## Ag3PTe4 (space group Pmn21)
r2SCAN+rVV10 results
distance to the convex hull: 83 meV/atom
cohesive energy (E_coh): 2.85 eV/atom
ρ: 6.05 g/cm^3
energy of formation including the spin-orbit interaction: 0.039 eV/atom

## FeF2(101) with a tetragonal MoO2(100) overlayer
r2SCAN+rVV10 results
remark: this method failed a lab check: work of separation
interfacial work of separation: 1.99 J m⁻²

## As5S44Se51 glass
r2SCAN+rVV10 results
remark: a learned potential made the glass
specific heat capacity in the harmonic approximation at 100 K: 0.270 kJ/(kg K)
specific heat capacity in the harmonic approximation at 150 K: 0.328 kJ/(kg K)
specific heat capacity in the harmonic approximation at 200 K: 0.362 kJ/(kg K)
specific heat capacity in the harmonic approximation at 250 K: 0.382 kJ/(kg K)
specific heat capacity in the harmonic approximation at 300 K: 0.394 kJ/(kg K)
specific heat capacity in the harmonic approximation at 400 K: 0.408 kJ/(kg K)

## Ba1 P10 (space group #36), phosphorus vacancy, Wyckoff position 4a (0, 0.45, 0.94)
DD-RSH-CAM results
remark: further charges may be stable
(+1/-1) transition level above the valence band: 1.31 eV
(+1/-1) transition level below the conduction band: 0.73 eV

## Ba4Ti3O10 (space group Fmm2), F on O's site, site 8c at 0 0.2 0.52, in the growth that favours it most
r2SCAN with HSE06 band edges results
defect formation enthalpy with the Fermi energy at midgap: -1.53 eV

## epsilon-Bi2O3, hole carriers
r2SCAN + spin-orbit coupling results
max. power factor/τ (Seebeck magnitude ≥ 100 μV/K, T = 300 K): 5.5 ×10¹⁰ W/(m K² s)

## Si3Ge(112) [diamond structure (110)] with a Co2MnGe(110) overlayer
r2SCAN+rVV10 results
remark: this method failed a lab check: work of separation
interfacial work of separation: 3.30 J m⁻²

## Ca1 Pb1 Sr2 Te4 (space group #10), [001] axis strained uniaxially by +0.5%
evGW0@r2SCAN results
calculated energy gap: 3.05 eV

## As1 Rh1 S1 (space group #29)
DFT (r2SCAN) results
square of the largest thickness-shear coupling factor k: 0.2 %
maximum effective transverse piezoelectric coefficient e31,f: 0.22 C m⁻²
(e31,f²/ε)_max: 0.26 GPa

## Br6 Cu1 Sb1 Tl1 (space group #5)
r2SCAN+U+rVV10 results
mean Bader effective charge QB of Tl: 0.73 e
mean Bader effective charge QB of Cu: 0.82 e
mean Bader effective charge QB of Sb: 1.43 e
mean Bader effective charge QB of Br: -0.50 e

## Li4 Mn3 O16 P4 Sb1 (space group #1)
r2SCAN+U results
electron m* at 17° relative to the a axis: 7.1 m_0
effective electron mass along a direction 17° from [010]: 9.2 m_0

## wolframite-type ScNbO4, interstitial scandium
r2SCAN with HSE06 band edges results
(+3/+2) triple donor level above the valence band: 3.65 eV
(+3/+2) triple donor level below the conduction band: 1.48 eV
(+2/+1) double donor level above the valence band: 4.02 eV
(+2/+1) double donor level below the conduction band: 1.11 eV
(+1/0) donor level above the valence band: 4.32 eV
(+1/0) donor level below the conduction band: 0.81 eV

## Fe6 Ge1 Si2 Sn3 (space group #71)
DFT (PBEsol) results
ρ: 8.898 g/cm^3
mean NN distance: 2.526 angstrom
a-axis lattice constant: 4.129 angstrom
lattice constant b: 5.889 angstrom
lattice constant c: 12.59 angstrom
avg. distance from Ge to its 8 NNs: 2.570 angstrom

## KMnF4·H2O (space group C2/c)
r2SCAN+U results
main component Vzz of the EFG tensor at K: -1.62 ×10²¹ V/m²
(Vxx − Vyy)/Vzz at the K site: 0.94
magnitude of CQ(K): 2.36 MHz
highest NQR transition frequency for K: 1.34 MHz
main component Vzz of the EFG tensor at O: -13.0 ×10²¹ V/m²
(Vxx − Vyy)/Vzz at the O site: 0.75

## Se3 Sn2 (space group #164)
G₀W₀@r2SCAN results
reduction in band dispersion at EF by G₀W₀ corrections to r²SCAN: -3 %
G0W0 occupied bandwidth (r2SCAN starting point): 8.60 eV
Fermi-level renormalisation factor Z from single-shot GW on r²SCAN: 0.70

## B2 O3 S3 Sn1 Zr1 (space group #1)
DFT (PBEsol) results
lowest zone-centre optic mode frequency (negative when imaginary): 55.90 cm-1
average ε∞: 6.032
long-wavelength index of refraction (isotropic average): 2.456

## Al1 Gd1 O2 (space group #147)
DFT (r2SCAN) results
magnetic moment: 0.00 μ_B/atom

## Ag1 F4 Na1 (space group #140)
r2SCAN + spin-orbit coupling results
r2SCAN band gap with spin-orbit coupling: 1.83 eV

## Ag2 As1 Au1 Te4 (space group #10)
r2SCAN+rVV10 results
total DOS at the Fermi energy calculated with SOC: 0.24 per eV per atom

## H6 Ir1 Li1 Rb2 (space group #164)
revTPSS results
electron band mass: 1.08 m_0

## Hf3 N2 O3 (space group #8), interstitial nitrogen
r2SCAN with HSE06 band edges results
emission FWHM at 300 K for electron capture in charge state 0: 0.71 eV

## B2 Pd2 Pt3 (space group #12)
DFT (r2SCAN) results
remark: metallic, and in good metals electrons carry most of the heat
bulk/shear modulus ratio: 5.34
longitudinal sound velocity vL: 3.90 km/s
transverse speed of sound: 1.51 km/s
vm: 1.71 km/s
Debye temperature (ΘD): 217 K
κph,min: 0.70 W/mK

## Ag1 K1 Mg1 S2 (space group #13)
r2SCAN+rVV10 results
magnitude of CQ(S): 8.74 MHz
highest NQR transition frequency for S: 4.45 MHz

## Rb3 S6 Th1 Y2 (space group #12)
r2SCAN+rVV10 results
total DOS at the Fermi energy calculated with SOC: 0.35 per eV per atom